DFT results

cubic Pb4P6N12S in I-43m / r2SCAN shifted to the HSE06 gap / absorption threshold for vertical transitions at α = 10 μm⁻¹ 4.08 eV / direct absorption coefficient at 589 nm 0.00 per μm / η_max of an ideal 0.5 μm thick solar cell (direct transitions only) 1.0 %
wurtzite cadmium selenide / r2SCAN meta-GGA (remark: without LO-TO splitting) / highest phonon wavenumber at q = 0 (without LO–TO splitting) 184 cm^-1
cubic Cr21Fe2C6 in Fm-3m / r2SCAN meta-GGA / n(Cr 3d) per atom summed over filled states 5.1 / Cr 3d-band center vs. E_F (occupied states) -2.41 eV / n(Fe 3d) per atom summed over filled states 6.5 / Fe 3d-band center vs. E_F (occupied states) -3.41 eV / n(C 2p) per atom summed over filled states 3.4 / C 2p-band center vs. E_F (occupied states) -5.17 eV
ZrTi2Co in Cmcm / r2SCAN meta-GGA / Im ε_inter at ħω = 0.5 eV 44 / Im ε_inter at ħω = 0.75 eV 32 / Im ε_inter at ħω = 1 eV 32 / Im ε_inter at ħω = 1.25 eV 35 / Im ε_inter at ħω = 1.5 eV 30 / Im ε_inter at ħω = 2 eV 27
tetragonal La2Mn2N5 in I4/mmm / r2SCAN meta-GGA / density 6.66 g/cm^3
orthorhombic Rb2CuVS4 in Fddd, 600 K / r2SCAN+rVV10 / a-axis lattice thermal conductivity of a single 100 nm grain 1.1 W/m·K / b-axis lattice thermal conductivity of a single 100 nm grain 0.41 W/m·K / c-axis lattice thermal conductivity of a single 100 nm grain 0.30 W/m·K
tetragonal ordered CaGa0.8Al0.2 in P4/mmm / r2SCAN meta-GGA / λ_dip (reflectance) 500 nm / dip reflectivity R_dip 47 %
tetragonal YMgSn2 in P4/mmm / r2SCAN meta-GGA / real part of the dielectric function at 633 nm -8.5 / imaginary part of the dielectric function at 633 nm 14
monoclinic AgFe2Cl8 in C2/m / r2SCAN+U+rVV10 / E_above_hull 72 meV per atom / density 2.95 g/cm^3
cubic NaCl(100)/orthorhombic PbZrO3(100) junction / r2SCAN+rVV10 / work of separation 0.526 J m⁻² / shortest interatomic distance across the interface 2.24 Å / interface dipole -0.0684 eV
Na3MoN3 in Cmc21, (111) surface / r2SCAN meta-GGA (remark: may be polar) / γ_surf 1.08 J m⁻²
monoclinic ordered PbZr0.5Ti0.5O3 in Cc / HSE06 hybrid DFT / calculated minimum vertical gap between the valence and conduction bands 3.84 eV / calculated E_g (with SOC) 3.59 eV / calculated minimum direct band gap with spin-orbit coupling 3.59 eV
Cs2HfS3 in Cmcm / r2SCAN+rVV10 / 1D u_rms(Cs) at 0 K 0.051 Å / 1D u_rms(Hf) at 0 K 0.035 Å / 1D u_rms(S) at 0 K 0.061 Å
C7H2Ag2O6 in C2/c, holes / HSE06+SOC / Seebeck coefficient S at T = 300 K and doping concentration 1e+18 cm⁻³ 592 μV K⁻¹ / Seebeck coefficient S at T = 300 K and doping concentration 1e+19 cm⁻³ 394 μV K⁻¹ / Seebeck coefficient S at T = 300 K and doping concentration 1e+20 cm⁻³ 203 μV K⁻¹ / Seebeck coefficient S at T = 300 K and doping concentration 1e+21 cm⁻³ 63 μV K⁻¹
C2H7AgN6O in P21/c / r2SCAN+rVV10 / elastic stiffness C44 6.5 GPa / elastic stiffness C55 31.2 GPa / elastic stiffness C66 11.0 GPa / elastic stiffness C15 45.8 GPa / elastic stiffness C25 2.7 GPa / elastic stiffness C35 9.8 GPa
pyrochlore lutetium titanate, -1% uniaxial strain parallel to [001] / DFT (PBEsol) (remark: without LO-TO splitting) / highest phonon wavenumber at q = 0 (without LO–TO splitting) 795 cm^-1
Ba3Zn4Al2 in C2/m / r2SCAN meta-GGA / unscreened free-electron (Drude) plasma energy 3.06 eV / smallest principal Drude plasma energy ħω_p 1.94 eV / position of the lowest plasmon resonance 9.47 eV / plasmonic figure of merit −ε′/ε″ at 633 nm 0.41 / solar absorptance of an opaque sample 43 % / fraction of daylight transmitted by a 10-nm-thick film 40 %
monoclinic SrLa2YSe4 in P2/m / r2SCAN+rVV10 (remark: metallic, and in good metals electrons carry most of the heat) / Pugh's ratio B/G 1.83 / v_l 4.54 km/s / sound velocity v_T (shear mode) 2.55 km/s / average sound velocity 2.84 km/s / Debye temperature T_D 281 K / amorphous limit of the lattice thermal conductivity 0.59 W/m·K
monoclinic Na2Ni3(PO4)2(OH)2 in C2/m / r2SCAN+U / valence-band separation E_v1 − E_v2 within the VBM spin channel 0.04 eV
hexagonal Ta2MnSi3 in P6_3/mmc / r2SCAN+SOC / magnetocrystalline anisotropy K -0.73 MJ/m³ / anisotropy energy E_ani -0.36 meV per magnetic atom / μ₀M_spin 0.15 T
CrSeI in Cmcm / r2SCAN+rVV10 / average Bader volume of Cr 10.9 Å3 / average Bader volume of Se 27.1 Å3 / average Bader volume of I 47.2 Å3
tetragonal Sr2IrPt3Si4 in P-4m2 / r2SCAN meta-GGA (remark: metallic, and in good metals electrons carry most of the heat) / Pugh's ratio B/G 2.11 / v_l 4.66 km/s / sound velocity v_T (shear mode) 2.51 km/s / average sound velocity 2.81 km/s / Debye temperature T_D 319 K / amorphous limit of the lattice thermal conductivity 0.79 W/m·K
monoclinic C4H14Br4N2Pd in P2_1/c / r2SCAN+rVV10 shifted to the HSE06 gap / calculated absorption onset relative to the band gap 0.04 eV / absorption threshold for vertical transitions at α = 10 μm⁻¹ 2.34 eV / direct absorption coefficient at 589 nm 0.00 per μm / η_max of an ideal 0.5 μm thick solar cell (direct transitions only) 15.2 %
tetragonal Ba3Sc2O5Te in P4/mmm / r2SCAN shifted to the HSE06 gap / zero-frequency electronic refractive index 2.20 / ε_inf 4.83 / refractive index at 589 nm 2.29 / static electronic birefringence 0.049 / double refraction for 589 nm light 0.058 / absorption threshold for vertical transitions at α = 1 μm⁻¹ 3.04 eV
triclinic RbAs2Se4 in P-1 / r2SCAN+rVV10 / V/N 27.4 Å3/atom
cubic CuBr(110)/tetragonal CuGaSe2(110) junction / r2SCAN+rVV10 / work of separation 0.65 J m⁻² / shortest interatomic distance across the interface 2.31 Å / interface dipole 0.02 eV
tetragonal BSi2As in I-42d / MACE-MPA-0 (machine-learned potential) (remark: without LO-TO splitting) / highest phonon wavenumber at q = 0 (without LO–TO splitting) 426 cm^-1
orthorhombic CaCu2Au10 in Fmmm / r2SCAN meta-GGA / ħω_p 5.37 eV / root-mean-square Fermi velocity 8.70 ×10⁵ m/s / resistivity–mean free path product (ρλ) 15.9 ×10⁻¹⁶ Ω m² / minimum unscreened plasma frequency 5.21 eV / largest principal plasma frequency 5.60 eV / ρλ along the most favorable axis 15.3 ×10⁻¹⁶ Ω m²
orthorhombic RuOClF in Imm2 / r2SCAN+rVV10 / E_above_hull 42 meV per atom / cohesive energy 4.24 eV per atom / density 4.79 g/cm^3
trigonal NaCaLuF6 in P3 / DFT-LDA / effective mass of electrons 0.54 mₑ
rhombohedral Hf2Mo3Pt in R-3m / DFT (PBEsol) / lowest zone-centre optic mode frequency (negative when imaginary) 81.51 cm^-1
orthorhombic CsPu2F7 in Cmmm / r2SCAN meta-GGA / V/N 20.4 Å3/atom